First-principles data

We ran GGA-PBE on ScIn (Pm-3m) and found that its ρ_calc is 5.86 g/cm³, its energy of cohesion is 3.64 eV/atom and its D(E_F) is 0.63 per eV per atom.

We ran r²SCAN+U on KSr2CoO4 (C2/c, no. 15) and found that its ρ_calc is 4.30 g/cm³ and its energy relative to the most stable decomposition products is 84 meV atom⁻¹.

In the lab, WO3 (P21/c) shows a density of 7.16 g/cm³ (specific gravity) and a cohesive energy of 2439.8 kJ/mol (standard enthalpy of atomisation at 298 K). We ran r²SCAN on WO3 (R3, no. 146) and found that its ρ_calc is 7.13 g/cm³, its energy relative to the most stable decomposition products is 10 meV atom⁻¹ and its energy of cohesion is 6.43 eV/atom.

When AgC2N3 (P3121, no. 152) is calculated with r²SCAN+rVV10, the ρ_calc is 3.60 g/cm³, the energy relative to the most stable decomposition products is 411 meV atom⁻¹ and the energy of cohesion is 5.11 eV/atom.

When CsBiF6 (Fm-3m, no. 225) is calculated with r²SCAN+rVV10, the ρ_calc is 3.13 g/cm³, the energy relative to the most stable decomposition products is 77 meV atom⁻¹ and the energy of cohesion is 3.46 eV/atom.

When LiAlGe (I41md, no. 109) is calculated with GGA-PBEsol, the ρ_calc is 2.900 g/cm³, the mean nearest-neighbour (NN) spacing is 2.622 Å, the cell length a is 4.060 Å, the unit-cell parameter c is 14.81 Å and the average Li-site bond length (12 nearest neighbors) is 3.150 Å.

When AgAuF4 (P4/mbm, no. 127) is calculated with r²SCAN+rVV10, the ρ_calc is 7.34 g/cm³, the energy relative to the most stable decomposition products is 13 meV atom⁻¹ and the energy of cohesion is 3.04 eV/atom.

When Ca3Mg3Sb4 (P63mc, no. 186) is calculated with r²SCAN, the ρ_calc is 3.88 g/cm³ and the energy of cohesion is 3.11 eV/atom.

When MoSi2N4 (P63/mmc) (no spin) is calculated with r²SCAN, the ρ_calc is 4.73 g/cm³ and the energy of cohesion is 5.97 eV/atom.

We ran r²SCAN+rVV10 on AuSbTe (P-3m1, no. 164) and found that its ρ_calc is 9.80 g/cm³, its energy of cohesion is 3.09 eV/atom and its D(E_F) is 0.44 per eV per atom.

We ran rev-vdW-DF2 on CsRbO (R-3m, no. 166) and found that its ρ_calc is 4.14 g/cm³ and its energy relative to the most stable decomposition products is 18 meV atom⁻¹.

When Na3Mn2AuO6 (C2/m) is calculated with r²SCAN+U+rVV10, the ρ_calc is 5.60 g/cm³.